First-principles data

Crystal; Symmetry; Method; Transport spin polarisation [%]
PuTe3; Cmcm; r2SCAN+rVV10; -39
triclinic CsTl₂NpI₈; P-1; r2SCAN+U; 1
monoclinic CsInPuSe₃; P2₁/m; r2SCAN+rVV10; -30
monoclinic CrP₄O₁₂; C2/c; r2SCAN+U; 100
K8PuO6; R-3; r2SCAN+rVV10; -97
monoclinic Rb₂Ce₃S₆; C2/m; r2SCAN+rVV10; 100
rhombohedral K₃PbNp₃S₈; R-3m; r2SCAN+rVV10; 100
Rb4CaPu3O8; R-3m; r2SCAN+U; 100
rhombohedral Cs₃PbNp₃S₈; R-3m; r2SCAN+rVV10; 100